DFT results

- Ba2Pt4CuZn3 (No. 115): r²SCAN ρλ along the worst axis 40.8 ×10⁻¹⁶ Ω m²